Simulation summary

When La2CoRu2Ni (C2/m) is calculated with optPBE-vdW, the unit cell volume is 216.9 Å³ and the number of atoms in the cell is 12.

When Zn2SSe (Pmc21) is calculated with r2SCAN meta-GGA, the cell volume is 168.8 Å³ and the number of formula units Z is 2.

When BaHgSiTe<sub>4</sub> (#82) is calculated with r²SCAN+rVV10, the unit cell volume (Z = 2) is 496.4 Å³.

When hexagonal KTi3Sb5 (P6/mmm) is calculated with r²SCAN+rVV10, the unit-cell volume (Z = 1) is 246.3 Å³ and the volume per atom is 27.37 Å³.

We ran r²SCAN+rVV10 on Al<sub>4</sub>As<sub>2</sub>S<sub>3</sub> (#44) and found that its cell volume is 403.2 Å³, its number of atoms in the cell is 18 and its volume per atom is 22.40 Å³.

We ran r²SCAN+rVV10 on Ba<sub>8</sub>Ag<sub>3</sub>Au (#166) and found that its volume of the conventional unit cell (hexagonal axes, Z = 3) is 1779 Å³.

We ran HSE06 hybrid DFT on LiCa2Zn2P3 (P63/mmc) and found that its cell volume (16 atoms) is 307.8 Å³ and its volume per atom is 19.24 Å³.

We ran GGA-PBE on MgTaO<sub>3</sub> (#221) and found that its unit cell volume (Z = 1) is 63.61 Å³.